Formula	Space group	Method	Result
GaGe2	No. 164	r²SCAN	cell volume (Z = 7) 464.5 Å³; volume per atom 22.12 Å³
rhombohedral holmium oxyfluoride	-	r2SCAN+rVV10	cell volume (hexagonal axes, Z = 6) 227.3 Å³
Ba3SrN4Cl2	P1	PET-OMAD-S (machine-learned potential)	cell volume 218.9 Å³; number of formula units Z 1; volume per atom 21.89 Å³
Co2WMoO8	No. 3	GGA-PBE	cell volume 131.7 Å³; number of atoms in the cell 12; volume per atom 10.97 Å³
Cu2SiS3	No. 14	r²SCAN	cell volume (24 atoms) 440.9 Å³
Sr4As2O	No. 129	r²SCAN	cell volume (Z = 2) 403.9 Å³
V2CoP	I-4	GGA-PBE	cell volume 387.2 Å³; number of formula units Z 8; volume per atom 12.10 Å³
Cu2Ga2SeTe3	No. 42	PET-MAD-S 1.6 (machine-learned potential)	cell volume 830.4 Å³; number of formula units Z 4
SrAlGaTe4	No. 23	GGA-PBEsol	cell volume (Z = 2) 444.3 Å³; volume per atom 31.74 Å³
Cs2TeS2	No. 36	r²SCAN	cell volume (Z = 4) 746.2 Å³
HgYAuGa	No. 216	rSCAN	cell volume (Z = 4) 331.8 Å³
CoNi3Al8	P4/mmm	LDA	cell volume (Z = 1) 173.7 Å³
Cs3Sb2Br9	P-3m1	r2SCAN+rVV10	cell volume (14 atoms) 512.8 Å³
InTiO3	No. 36	r2SCAN+U	cell volume 578.0 Å³; number of formula units Z 8; volume per atom 14.45 Å³
MgCdTe2	No. 115	r²SCAN	cell volume 138.0 Å³; number of formula units Z 1
La2LuAlO6	No. 8	SevenNet-l3i5 (machine-learned potential)	cell volume 295.6 Å³; number of atoms in the cell 20